Calculated properties

formula & symmetry & functional & spectral position of the reflectivity minimum [nm] & R at the reflectance dip [%] \\
\hline
GaHfRu2 & Fm-3m & r²SCAN & 450 & 33 \\
Bi2SbSr4 & I-42d & r2SCAN+rVV10 & 400 & 32 \\